At the r2SCAN meta-GGA level, LaMnN<sub>2</sub> (space group Pmmn, No. 59) (at 300 K) shows a Λ<sub>median</sub> of heat-carrying phonons of 29 nm, a thermal-conductivity-weighted median phonon group velocity of 3.2 km s⁻¹ and a thermal-conductivity-weighted median phonon lifetime of 9.3 ps.
According to r2SCAN meta-GGA, Ba<sub>2</sub>InSbO<sub>6</sub> (space group Fm-3m, No. 225) (at 300 K) has a Λ<sub>median</sub> of heat-carrying phonons of 9.7 nm, a thermal-conductivity-weighted median phonon group velocity of 3.0 km s⁻¹ and a thermal-conductivity-weighted median phonon lifetime of 4.7 ps.
According to r2SCAN meta-GGA, Cu<sub>2</sub>MgSiSe<sub>2</sub>S<sub>2</sub> (space group C2, No. 5) (at 300 K) has a Λ<sub>median</sub> of heat-carrying phonons of 130 nm, a thermal-conductivity-weighted median phonon group velocity of 2.6 km s⁻¹ and a thermal-conductivity-weighted median phonon lifetime of 46 ps.
According to r2SCAN meta-GGA, Hf<sub>5</sub>Te<sub>4</sub> (space group I4/m, No. 87) (at 600 K) has a Λ<sub>median</sub> of heat-carrying phonons of 16 nm, a thermal-conductivity-weighted median phonon group velocity of 1.7 km s⁻¹ and a thermal-conductivity-weighted median phonon lifetime of 8.5 ps.
At the r²SCAN+U level, Mn2FeGaO6 (space group P1) (at 300 K) shows a Λ<sub>median</sub> of heat-carrying phonons of 34 nm, a thermal-conductivity-weighted median phonon group velocity of 3.8 km s⁻¹ and a thermal-conductivity-weighted median phonon lifetime of 7.2 ps.
According to r²SCAN+rVV10, Mn2CrSe6 (space group C2/m) (at 600 K) has a Λ<sub>median</sub> of heat-carrying phonons of 26 nm, a thermal-conductivity-weighted median phonon group velocity of 2.2 km s⁻¹ and a thermal-conductivity-weighted median phonon lifetime of 9.9 ps.
At the r²SCAN+rVV10 level, Ba<sub>3</sub>NbAs<sub>3</sub>O (space group Pnma, No. 62) (at 300 K) shows a Λ<sub>median</sub> of heat-carrying phonons of 23 nm, a thermal-conductivity-weighted median phonon group velocity of 1.7 km s⁻¹ and a thermal-conductivity-weighted median phonon lifetime of 11 ps.
According to r2SCAN meta-GGA, alpha-Al<sub>2</sub>O<sub>3</sub> (at 600 K) has a Λ<sub>median</sub> of heat-carrying phonons of 15 nm, a thermal-conductivity-weighted median phonon group velocity of 5.9 km s⁻¹ and a thermal-conductivity-weighted median phonon lifetime of 2.3 ps.
At the r²SCAN+U level, V<sub>2</sub>OF<sub>5</sub> (space group P1, No. 1) (at 300 K) shows a Λ<sub>median</sub> of heat-carrying phonons of 15 nm, a thermal-conductivity-weighted median phonon group velocity of 3.1 km s⁻¹ and a thermal-conductivity-weighted median phonon lifetime of 4.4 ps.
At the r2SCAN meta-GGA level, BaGeB2S6 (space group P1) (at 600 K) shows a Λ<sub>median</sub> of heat-carrying phonons of 26 nm, a thermal-conductivity-weighted median phonon group velocity of 2.6 km s⁻¹ and a thermal-conductivity-weighted median phonon lifetime of 8.8 ps.
At the r²SCAN+rVV10 level, Li<sub>3</sub>LaTe<sub>3</sub> (space group R-3, No. 148) (at 300 K) shows a Λ<sub>median</sub> of heat-carrying phonons of 71 nm, a thermal-conductivity-weighted median phonon group velocity of 1.7 km s⁻¹ and a thermal-conductivity-weighted median phonon lifetime of 40 ps.
According to r2SCAN meta-GGA, Ba<sub>3</sub>SiO<sub>5</sub> (space group I4/mcm, No. 140) (at 300 K) has a Λ<sub>median</sub> of heat-carrying phonons of 2.2 nm, a thermal-conductivity-weighted median phonon group velocity of 2.3 km s⁻¹ and a thermal-conductivity-weighted median phonon lifetime of 1.6 ps.
At the r2SCAN meta-GGA level, ZnAs<sub>2</sub>O<sub>4</sub> (space group P4<sub>2</sub>/mbc, No. 135) (at 300 K) shows a Λ<sub>median</sub> of heat-carrying phonons of 18 nm, a thermal-conductivity-weighted median phonon group velocity of 2.4 km s⁻¹ and a thermal-conductivity-weighted median phonon lifetime of 6.8 ps.
According to r2SCAN meta-GGA, AuCr<sub>2</sub>Se<sub>4</sub> (space group Fd-3m, No. 227) (at 600 K) has a Λ<sub>median</sub> of heat-carrying phonons of 34 nm, a thermal-conductivity-weighted median phonon group velocity of 1.6 km s⁻¹ and a thermal-conductivity-weighted median phonon lifetime of 18 ps.
At the r²SCAN+rVV10 level, Rb<sub>2</sub>Se<sub>3</sub> (space group Cmc2<sub>1</sub>, No. 36) (at 300 K) shows a Λ<sub>median</sub> of heat-carrying phonons of 11 nm, a thermal-conductivity-weighted median phonon group velocity of 1.4 km s⁻¹ and a thermal-conductivity-weighted median phonon lifetime of 7.1 ps.
At the r²SCAN+U level, VP2O7 (space group P21) (at 600 K) shows a Λ<sub>median</sub> of heat-carrying phonons of 3.1 nm, a thermal-conductivity-weighted median phonon group velocity of 2.8 km s⁻¹ and a thermal-conductivity-weighted median phonon lifetime of 1.2 ps.
According to r²SCAN+rVV10, Ga2TeSeS (space group Cc) (300 K) has a Λ<sub>median</sub> of heat-carrying phonons of 68 nm, a thermal-conductivity-weighted median phonon group velocity of 1.8 km s⁻¹ and a thermal-conductivity-weighted median phonon lifetime of 33 ps.
According to r²SCAN+rVV10, ZnInAlTeSe<sub>3</sub> (space group P1, No. 1) (at 300 K) has a Λ<sub>median</sub> of heat-carrying phonons of 87 nm, a thermal-conductivity-weighted median phonon group velocity of 1.9 km s⁻¹ and a thermal-conductivity-weighted median phonon lifetime of 41 ps.
At the r2SCAN meta-GGA level, KNa<sub>2</sub>GaO<sub>3</sub> (space group Pnma, No. 62) (at 300 K) shows a Λ<sub>median</sub> of heat-carrying phonons of 12 nm, a thermal-conductivity-weighted median phonon group velocity of 2.9 km s⁻¹ and a thermal-conductivity-weighted median phonon lifetime of 4.6 ps.
At the r2SCAN meta-GGA level, Lu<sub>2</sub>MgS<sub>4</sub> thiospinel (at 600 K) shows a Λ<sub>median</sub> of heat-carrying phonons of 63 nm, a thermal-conductivity-weighted median phonon group velocity of 2.2 km s⁻¹ and a thermal-conductivity-weighted median phonon lifetime of 27 ps.
At the r2SCAN meta-GGA level, SrRu<sub>2</sub>O<sub>6</sub> (space group P-31m, No. 162) (at 300 K) shows a Λ<sub>median</sub> of heat-carrying phonons of 22 nm, a thermal-conductivity-weighted median phonon group velocity of 2.6 km s⁻¹ and a thermal-conductivity-weighted median phonon lifetime of 8.9 ps.
At the r²SCAN+rVV10 level, Ba<sub>4</sub>In<sub>2</sub>Se<sub>2</sub>S<sub>5</sub> (space group P4/mbm, No. 127) (at 600 K) shows a Λ<sub>median</sub> of heat-carrying phonons of 11 nm, a thermal-conductivity-weighted median phonon group velocity of 1.9 km s⁻¹ and a thermal-conductivity-weighted median phonon lifetime of 5.5 ps.
At the r²SCAN+rVV10 level, Ba2SnBiAs (space group P21/m) (at 300 K) shows a Λ<sub>median</sub> of heat-carrying phonons of 7.1 nm, a thermal-conductivity-weighted median phonon group velocity of 1.2 km s⁻¹ and a thermal-conductivity-weighted median phonon lifetime of 5.1 ps.
At the r2SCAN meta-GGA level, TlPd<sub>3</sub>O<sub>4</sub> (space group Fm-3m, No. 225) (at 600 K) shows a Λ<sub>median</sub> of heat-carrying phonons of 12 nm, a thermal-conductivity-weighted median phonon group velocity of 1.9 km s⁻¹ and a thermal-conductivity-weighted median phonon lifetime of 7.4 ps.